DFT results

| formula | space group | functional | electric field gradient (EFG) Vzz at silver nuclei [×10²¹ V/m²] | asymmetry parameter η of the Ag EFG tensor | electric field gradient (EFG) Vzz at zinc nuclei [×10²¹ V/m²] | asymmetry parameter η of the Zn EFG tensor | Zn quadrupolar coupling constant CQ (absolute value) [MHz] | highest Zn NQR frequency [MHz] |
|---|---|---|---|---|---|---|---|---|
| AgZnGa2 | P4/mmm | r2SCAN | -0.82 | 0.00 | -0.11 | 0.00 | 0.334 | 0.100 |